{"compound": "TiTa2Mn3", "space_group": "P4/mmm", "method": "r2SCAN", "plasma frequency [eV]": 4.78, "rms Fermi velocity [×10⁵ m/s]": 5.13, "resistivity times mean free path [×10⁻¹⁶ Ω m²]": 12.1, "lowest plasma frequency [eV]": 4.59, "highest plasma frequency [eV]": 4.88, "resistivity times mean free path along best axis [×10⁻¹⁶ Ω m²]": 11.9}
{"compound": "YPt3Cu2", "space_group": "P6/mmm", "method": "r2SCAN", "plasma frequency [eV]": 4.45, "rms Fermi velocity [×10⁵ m/s]": 5.08, "resistivity times mean free path [×10⁻¹⁶ Ω m²]": 13.4, "lowest plasma frequency [eV]": 4.12, "highest plasma frequency [eV]": 5.04, "resistivity times mean free path along best axis [×10⁻¹⁶ Ω m²]": 11.4}